1. AgCuCdGeSe4 [I-4, No. 82]: r2SCAN meta-GGA unit cell volume (16 atoms) 395.0 Å³
2. TiTcO4 [I41md, No. 109]: r2SCAN meta-GGA volume of the unit cell (24 atoms) 258.2 Å³
3. Mn5Pd6In [P2/m, No. 10]: r2SCAN meta-GGA unit cell volume (Z = 1) 183.1 Å³
4. TaNb2VC2 [P3m1, No. 156]: DFT (PBEsol) unit cell volume (Z = 1) 78.12 Å³, volume per atom 13.02 Å³
5. HfTaGe [Ima2]: r2SCAN meta-GGA unit-cell volume (Z = 4) 213.9 Å³
6. SrSiAs2 [I-42d]: DFT (PBEsol) conventional cell volume 395.6 Å³, number of formula units Z 4
7. Y3Zn2Al [P4/mmm]: r2SCAN+SOC unit cell volume (6 atoms) 137.5 Å³, volume per atom 22.91 Å³
8. Zn2SeTe [R3m, No. 160]: SevenNet-0 (machine-learned potential) unit cell volume (hexagonal axes) 318.7 Å³, number of formula units Z 3
9. Hg2TeSe [P-4m2, No. 115]: LAK volume of the conventional unit cell 138.7 Å³, number of atoms in the cell 4
10. Ti2PtCuIn2 [P-6m2, No. 187]: BEEF-vdW cell volume (Z = 1) 105.8 Å³
11. SrLa4Mg [P4/mmm]: r2SCAN meta-GGA cell volume V (6 atoms) 227.7 Å³, volume per atom 37.96 Å³
12. TaWVRu [F-43m, No. 216]: AM05 unit cell volume (Z = 4) 236.8 Å³